Computed values

## In0.5Ga0.5As/AlAs0.75Sb0.25 on In0.25Al0.75As(001)
HSE06 with spin–orbit coupling results
electron barrier from In₀.₅Ga₀.₅As into AlAs₀.₇₅Sb₀.₂₅: 0.617 eV
hole barrier from In₀.₅Ga₀.₅As into AlAs₀.₇₅Sb₀.₂₅: 0.269 eV
computed band gap Eg of In₀.₅Ga₀.₅As: 0.727 eV
computed band gap Eg of AlAs₀.₇₅Sb₀.₂₅: 1.61 eV

## PbZrO₃/LaScO₃ heterostructure on a (001) LaScO₃ substrate
a dielectric-dependent hybrid with spin–orbit coupling results
remark: this method failed a lab check: barrier for electrons
electron barrier from PbZrO₃ into LaScO₃: 1.908 eV

## In0.5Ga0.5P/In0.125Al0.3125Ga0.5625As0.5625P0.4375 on GaAs(001)
HSE06 with spin–orbit coupling results
electron barrier from In₀.₅Ga₀.₅P into In₀.₁₂₅Al₀.₃₁₂₅Ga₀.₅₆₂₅As₀.₅₆₂₅P₀.₄₃₇₅: 0.144 eV
hole barrier from In₀.₅Ga₀.₅P into In₀.₁₂₅Al₀.₃₁₂₅Ga₀.₅₆₂₅As₀.₅₆₂₅P₀.₄₃₇₅: -0.144 eV
computed band gap Eg of In₀.₅Ga₀.₅P: 1.94 eV
computed band gap Eg of In₀.₁₂₅Al₀.₃₁₂₅Ga₀.₅₆₂₅As₀.₅₆₂₅P₀.₄₃₇₅: 1.94 eV

## Al0.5625Ga0.4375Sb/InAs on GaSb(001)
HSE06 with spin–orbit coupling results
electron barrier from Al₀.₅₆₂₅Ga₀.₄₃₇₅Sb into InAs: -1.330 eV
hole barrier from Al₀.₅₆₂₅Ga₀.₄₃₇₅Sb into InAs: 0.360 eV
computed band gap Eg of Al₀.₅₆₂₅Ga₀.₄₃₇₅Sb: 1.232 eV
computed band gap Eg of InAs: 0.263 eV

## Al₀.₅Ga₀.₅N/Al₀.₂₅Ga₀.₇₅N heterostructure on a (0001) AlN substrate
HSE06 with spin–orbit coupling results
electron barrier from Al₀.₅Ga₀.₅N into Al₀.₂₅Ga₀.₇₅N: -0.312 eV
computed band gap Eg of Al₀.₅Ga₀.₅N: 4.367 eV
computed band gap Eg of Al₀.₂₅Ga₀.₇₅N: 3.856 eV

## InP/Hg₀.₃₇₅Zn₀.₆₂₅Se heterostructure on a (110) InP substrate
HSE06 with spin–orbit coupling results
remark: this method failed a lab check: barrier for electrons
electron barrier from InP into Hg₀.₃₇₅Zn₀.₆₂₅Se: -0.374 eV

## SrSnO3/Ba0.5Pb0.5ZrO3 on SrSnO3(001)
a dielectric-dependent hybrid with spin–orbit coupling results
remark: this method failed a lab check: barrier for electrons
electron barrier from SrSnO₃ into Ba₀.₅Pb₀.₅ZrO₃: 0.905 eV

## Al0.0625Ga0.9375As/AlAs on In0.125Al0.875As(001)
HSE06 with spin–orbit coupling results
electron barrier from Al₀.₀₆₂₅Ga₀.₉₃₇₅As into AlAs: 0.139 eV
hole barrier from Al₀.₀₆₂₅Ga₀.₉₃₇₅As into AlAs: 0.561 eV
computed band gap Eg of Al₀.₀₆₂₅Ga₀.₉₃₇₅As: 1.213 eV
computed band gap Eg of AlAs: 1.913 eV

## InP/In0.75Ga0.25As0.3125P0.6875 on InP(001)
HSE06 with spin–orbit coupling results
electron barrier from InP into In₀.₇₅Ga₀.₂₅As₀.₃₁₂₅P₀.₆₈₇₅: -0.099 eV
hole barrier from InP into In₀.₇₅Ga₀.₂₅As₀.₃₁₂₅P₀.₆₈₇₅: -0.194 eV
computed band gap Eg of InP: 1.384 eV
computed band gap Eg of In₀.₇₅Ga₀.₂₅As₀.₃₁₂₅P₀.₆₈₇₅: 1.091 eV

## In₀.₄₃₇₅Al₀.₅₆₂₅As/In₀.₆₂₅Ga₀.₃₇₅As heterostructure on a (110) InP substrate
HSE06 with spin–orbit coupling results
electron barrier from In₀.₄₃₇₅Al₀.₅₆₂₅As into In₀.₆₂₅Ga₀.₃₇₅As: -0.610 eV
hole barrier from In₀.₄₃₇₅Al₀.₅₆₂₅As into In₀.₆₂₅Ga₀.₃₇₅As: -0.334 eV
computed band gap Eg of In₀.₄₃₇₅Al₀.₅₆₂₅As: 1.497 eV
computed band gap Eg of In₀.₆₂₅Ga₀.₃₇₅As: 0.553 eV

## MgS₀.₉₃₇₅Se₀.₀₆₂₅/ZnSe heterostructure on a (001) GaAs substrate
HSE06 with spin–orbit coupling results
electron barrier from MgS₀.₉₃₇₅Se₀.₀₆₂₅ into ZnSe: -0.536 eV
hole barrier from MgS₀.₉₃₇₅Se₀.₀₆₂₅ into ZnSe: -1.49 eV
computed band gap Eg of MgS₀.₉₃₇₅Se₀.₀₆₂₅: 4.35 eV
computed band gap Eg of ZnSe: 2.32 eV

## Al₀.₅Ga₀.₅P₀.₅₆₂₅Sb₀.₄₃₇₅/Ge heterostructure on a (110) Cd₀.₆₂₅Mg₀.₃₇₅S substrate
HSE06 with spin–orbit coupling results
remark: this method failed a lab check: barrier for electrons
electron barrier from Al₀.₅Ga₀.₅P₀.₅₆₂₅Sb₀.₄₃₇₅ into Ge: -0.520 eV

## GaAs₀.₄₃₇₅Sb₀.₅₆₂₅/In₀.₅₆₂₅Al₀.₄₃₇₅As heterostructure on a (001) InP substrate
HSE06 with spin–orbit coupling results
electron barrier from GaAs₀.₄₃₇₅Sb₀.₅₆₂₅ into In₀.₅₆₂₅Al₀.₄₃₇₅As: -0.092 eV
hole barrier from GaAs₀.₄₃₇₅Sb₀.₅₆₂₅ into In₀.₅₆₂₅Al₀.₄₃₇₅As: 0.693 eV
computed band gap Eg of GaAs₀.₄₃₇₅Sb₀.₅₆₂₅: 0.693 eV
computed band gap Eg of In₀.₅₆₂₅Al₀.₄₃₇₅As: 1.293 eV

## Si₀.₈₇₅Sn₀.₁₂₅/Si₀.₀₃₁₂₅Ge₀.₉₆₈₇₅ heterostructure on a (001) Ge substrate
HSE06 with spin–orbit coupling results
electron barrier from Si₀.₈₇₅Sn₀.₁₂₅ into Si₀.₀₃₁₂₅Ge₀.₉₆₈₇₅: 0.480 eV
computed band gap Eg of Si₀.₀₃₁₂₅Ge₀.₉₆₈₇₅: 0.733 eV

## BiAl₀.₇₅Sc₀.₂₅O₃/CaTiO₃ heterostructure on a (001) BiAl₀.₇₅Sc₀.₂₅O₃ substrate
a dielectric-dependent hybrid with spin–orbit coupling results
remark: this method failed a lab check: barrier for electrons
electron barrier from BiAl₀.₇₅Sc₀.₂₅O₃ into CaTiO₃: -0.152 eV

## GaAs/In0.1875Al0.125Ga0.6875As on GaAs(001)
HSE06 with spin–orbit coupling results
electron barrier from GaAs into In₀.₁₈₇₅Al₀.₁₂₅Ga₀.₆₈₇₅As: -0.0557 eV
hole barrier from GaAs into In₀.₁₈₇₅Al₀.₁₂₅Ga₀.₆₈₇₅As: -0.0191 eV
computed band gap Eg of GaAs: 1.30 eV
computed band gap Eg of In₀.₁₈₇₅Al₀.₁₂₅Ga₀.₆₈₇₅As: 1.23 eV

## GaAs0.3125Sb0.6875/In0.4375Al0.5625As on InP(001)
HSE06 with spin–orbit coupling results
electron barrier from GaAs₀.₃₁₂₅Sb₀.₆₈₇₅ into In₀.₄₃₇₅Al₀.₅₆₂₅As: -0.013 eV
hole barrier from GaAs₀.₃₁₂₅Sb₀.₆₈₇₅ into In₀.₄₃₇₅Al₀.₅₆₂₅As: 0.889 eV
computed band gap Eg of GaAs₀.₃₁₂₅Sb₀.₆₈₇₅: 0.652 eV
computed band gap Eg of In₀.₄₃₇₅Al₀.₅₆₂₅As: 1.528 eV

## GaSb/In₀.₉₃₇₅Ga₀.₀₆₂₅As₀.₈₁₂₅P₀.₁₈₇₅ heterostructure on a (110) GaSb substrate
HSE06 with spin–orbit coupling results
electron barrier from GaSb into In₀.₉₃₇₅Ga₀.₀₆₂₅As₀.₈₁₂₅P₀.₁₈₇₅: -0.908 eV
hole barrier from GaSb into In₀.₉₃₇₅Ga₀.₀₆₂₅As₀.₈₁₂₅P₀.₁₈₇₅: 0.628 eV
computed band gap Eg of GaSb: 0.593 eV
computed band gap Eg of In₀.₉₃₇₅Ga₀.₀₆₂₅As₀.₈₁₂₅P₀.₁₈₇₅: 0.313 eV

## Si0.21875Ge0.75Sn0.03125/Ge on Ge(110)
HSE06 with spin–orbit coupling results
electron barrier from Si₀.₂₁₈₇₅Ge₀.₇₅Sn₀.₀₃₁₂₅ into Ge: -0.014 eV
hole barrier from Si₀.₂₁₈₇₅Ge₀.₇₅Sn₀.₀₃₁₂₅ into Ge: -0.123 eV
computed band gap Eg of Si₀.₂₁₈₇₅Ge₀.₇₅Sn₀.₀₃₁₂₅: 0.853 eV
computed band gap Eg of Ge: 0.716 eV

## In₀.₇₅Ga₀.₂₅As₀.₅₆₂₅P₀.₄₃₇₅/In₀.₀₆₂₅Al₀.₉₃₇₅As heterostructure on a (001) InP substrate
HSE06 with spin–orbit coupling results
electron barrier from In₀.₇₅Ga₀.₂₅As₀.₅₆₂₅P₀.₄₃₇₅ into In₀.₀₆₂₅Al₀.₉₃₇₅As: 0.569 eV
hole barrier from In₀.₇₅Ga₀.₂₅As₀.₅₆₂₅P₀.₄₃₇₅ into In₀.₀₆₂₅Al₀.₉₃₇₅As: 0.197 eV
computed band gap Eg of In₀.₇₅Ga₀.₂₅As₀.₅₆₂₅P₀.₄₃₇₅: 0.894 eV
computed band gap Eg of In₀.₀₆₂₅Al₀.₉₃₇₅As: 1.66 eV

## In₀.₅Ga₀.₅As/In₀.₅Al₀.₅As₀.₈₁₂₅P₀.₁₈₇₅ heterostructure on a (001) InP substrate
HSE06 with spin–orbit coupling results
electron barrier from In₀.₅Ga₀.₅As into In₀.₅Al₀.₅As₀.₈₁₂₅P₀.₁₈₇₅: 0.572 eV
hole barrier from In₀.₅Ga₀.₅As into In₀.₅Al₀.₅As₀.₈₁₂₅P₀.₁₈₇₅: 0.318 eV
computed band gap Eg of In₀.₅Ga₀.₅As: 0.652 eV
computed band gap Eg of In₀.₅Al₀.₅As₀.₈₁₂₅P₀.₁₈₇₅: 1.54 eV

## In₀.₁₂₅Ga₀.₈₇₅As/In₀.₆₂₅Al₀.₃₇₅P heterostructure on a (001) GaAs substrate
HSE06 with spin–orbit coupling results
electron barrier from In₀.₁₂₅Ga₀.₈₇₅As into In₀.₆₂₅Al₀.₃₇₅P: 0.432 eV
hole barrier from In₀.₁₂₅Ga₀.₈₇₅As into In₀.₆₂₅Al₀.₃₇₅P: 0.664 eV
computed band gap Eg of In₀.₁₂₅Ga₀.₈₇₅As: 1.09 eV
computed band gap Eg of In₀.₆₂₅Al₀.₃₇₅P: 2.19 eV

## Si0.84375Ge0.15625/Si on Si(110)
HSE06 with spin–orbit coupling results
electron barrier from Si₀.₈₄₃₇₅Ge₀.₁₅₆₂₅ into Si: -0.041 eV
hole barrier from Si₀.₈₄₃₇₅Ge₀.₁₅₆₂₅ into Si: 0.171 eV
computed band gap Eg of Si₀.₈₄₃₇₅Ge₀.₁₅₆₂₅: 0.993 eV
computed band gap Eg of Si: 1.123 eV

## Ge/GaAs₀.₆₈₇₅Sb₀.₃₁₂₅ heterostructure on a (110) GaAs substrate
HSE06 with spin–orbit coupling results
remark: this method failed a lab check: barrier for electrons
electron barrier from Ge into GaAs₀.₆₈₇₅Sb₀.₃₁₂₅: 0.107 eV